Calculated properties

## Au4Al (space group P213)
r2SCAN results
shear modulus: 18.8 GPa
Young's modulus: 54.1 GPa
Poisson ratio: 0.44
density: 15.9 g/cm³
hydrostatic bulk modulus: 143 GPa
universal anisotropy index: 1.9
lab value: Au4Al (cubic): density 16.38 g/cm³ (X-ray density from lattice constant)

## In12Ga7Sn (space group R-3)
r2SCAN results
nearest neighbours (In–Ga): 2.90 Å
nearest neighbours (Ga–Sn): 2.92 Å

## C2H4S2 (space group Pna21)
HSE06+BSE results
binding energy of the lowest direct exciton: 2.201 eV

## Cu2MgO4 (space group I41/a), interstitial Cu, in equilibrium with the phases into which the crystal would decompose
r²SCAN with HSE06 band edges results
remark: further charges may be stable
formation energy with Fermi level at valence band top (charge +3): -0.32 eV
formation energy with Fermi level at valence band top (charge +2): 0.07 eV
formation energy with Fermi level at valence band top (charge +1): 1.36 eV

## a-Al25.8Si12.7Hf3.8O29.4N28.3
r²SCAN+rVV10 results
remark: a learned potential made the glass
density: 3.779 g/cm³
Young's modulus: 172.748 GPa
mean coordination of the cations: 4.329
mean bond length: 1.844 Å
formation energy: -2.190 eV/atom

## MnCo3Ga4 (space group P4/mmm), +3% strain along [001], no Poisson relaxation
PBEsol results
lowest optical phonon at the zone centre (negative if imaginary): 84.73 cm⁻¹

## MnFeSn2 (space group Fm-3m)
HSE06 results
net moment: 1.79 μB per atom

## NbNiRuPt (space group Pmmm)
r2SCAN results
quadrupole coupling size (Ni): 8.36 MHz
highest NQR line (Ni): 4.68 MHz
field gradient Vzz (Ru): -5.89 ×10²¹ V/m²
field gradient's asymmetry (Ru): 0.92
quadrupole coupling size (Ru): 65.5 MHz
highest NQR line (Ru): 17.6 MHz

## AgIn3As2S2 (space group P-4m2)
HSE06 results
theoretical band gap: 0.68 eV

## Ca2Pd2Al (space group C2/c)
r2SCAN results
quadrupole coupling size (Al): 6.00 MHz
highest NQR line (Al): 1.75 MHz

## SnNi4S4 (space group I-42m)
BLYP results
remark: doubtful: it includes the strain energy of another functional's geometry
energy of formation: 0.01 eV per atom

## B19 MoRh (space group Pmma)
BEEF-vdW results
lowest optical phonon at the zone centre (negative if imaginary): 62.13 cm⁻¹

## MnAlW2O8 (space group Pc)
r²SCAN+U results
energy above hull: 66 meV/atom
density: 7.47 g/cm³

## wurtzite BeO, defect pair of Li at the Be position and Li at the Be position (Li(Be)–Li(Be))
HSE06 results
remark: shallow levels aren't counted
lowest stable charge: -2 e

## La2SnO2Cl (space group P4/nmm)
r²SCAN+rVV10 results
bulk modulus: 75 GPa

## SnO (0 0 1) surface (space group Cmce)
r²SCAN+rVV10 results
surface energy: 0.21 J/m²

## Mn3B7O13I (space group F-43c)
r²SCAN+U and HSE06 results
elastic constant (C11): 315 GPa
elastic constant (C12): 82.2 GPa
elastic constant (C44): 75.5 GPa

## Ga4TeSe3 (space group P63mc), T = 300 K
r²SCAN+rVV10 results
lattice thermal conductivity: 12 W/(m K)
isotopically pure lattice thermal conductivity: 13 W/(m K)
lattice thermal conductivity in 100 nm grains: 6.1 W/(m K)
lattice thermal diffusivity: 8.1 mm²/s
isochoric heat capacity: 1.51 MJ/(m³ K)
heat capacity weighted anharmonic linewidth percent of frequency: 0.77

## Sr2Rh4SnSb3 (space group P-4m2)
r2SCAN results
states at Fermi level with spin-orbit coupling: 0.56 per eV per atom

## CsReCl4 (space group Ama2)
r²SCAN+rVV10 shifted to the HSE06 gap results
theoretical onset above band gap: 0.02 eV
onset of direct absorption at 10 per μm: 1.84 eV
direct absorption at 589 nm: 0.00 per μm
efficiency of an ideal solar cell 0.5 μm thick by direct absorption: 12.4 %

## C15H14CuIN6O2 (space group P-1)
r²SCAN+rVV10 shifted to the HSE06 gap results
theoretical onset above band gap: 0.05 eV
direct absorption at 589 nm: 0.00 per μm
efficiency of an ideal solar cell 0.5 μm thick by direct absorption: 8.9 %

## cubic CsPbCl3(110)/cubic RbHgF3(110) heterointerface
r²SCAN+rVV10 with HSE06 band edges results
valence offset (film less substrate): 1.25 eV

## Ni2TaGa (space group P63/mmc)
r2SCAN results
unscreened plasma energy of free electrons: 2.93 eV
least unscreened plasma energy over polarisations: 2.21 eV
lowest plasmon: 16.28 eV
sunlight absorbed by an opaque piece: 49 %
daylight through a 10 nm film: 16 %
width of hyperbolic range: 0.00 eV

## cubic ZnTe(110) covered by monoclinic Bi2Se3O10(11-1)
r²SCAN+rVV10 results
work of separation: 0.29 J/m²
shortest distance across: 2.03 Å

## YInTeSe (space group R3m), T = 300 K
r²SCAN+rVV10 results
median speed (heat carriers along the best direction): 1.2 km/s
median lifetime (heat carriers along the best direction): 8.3 ps

## cubic In2O3, S at the O position (S(O))
HSE06 results
metastable transition level above valence band (+2/+1): 2.07 eV
metastable transition level below conduction band (+2/+1): 0.53 eV
metastable transition level above valence band (+1/0): 1.00 eV
metastable transition level below conduction band (+1/0): 1.60 eV

## LuYO3 (space group C2)
HSE06 results
theoretical band gap: 5.57 eV

## Rb2TiSe3 (space group Cmcm)
r²SCAN+rVV10 results
electrons per atom (filled shells, Rb 4p): 6.0
band centre from the valence band top (filled shells, Rb 4p): -10.95 eV
electrons per atom (filled shells, Ti 3d): 2.7
band centre from the valence band top (filled shells, Ti 3d): -2.21 eV
electrons per atom (filled shells, Se 4p): 4.9
band centre from the valence band top (filled shells, Se 4p): -1.95 eV

## BaSr2AsN (space group P4/mmm)
HSE06 results
theoretical band gap: 0.50 eV

## Rb6O2Se (space group P31m)
r²SCAN+rVV10 results
energy of formation: -1.15 eV per atom

## La2ZnO4 (2 1 0) surface (space group Pnma)
r2SCAN results
surface ionization energy: 4.94 eV

## ZrNi3P2 (space group C2/m)
r2SCAN results
nearest neighbours (Ni–P): 2.14 Å
nearest neighbours (Zr–P): 2.74 Å
nearest neighbours (Zr–Ni): 2.75 Å